DFT results

K2NaAs (P63/mmc) / PET-MAD-S 1.6 (machine-learned potential) / volume of the conventional unit cell: 258.6 Å³ / number of formula units Z: 2
Na<sub>2</sub>CuGaF<sub>7</sub> (C2/c) / r2SCAN+U / volume of the conventional unit cell: 1077 Å³ / number of formula units Z: 8 / volume per atom: 12.24 Å³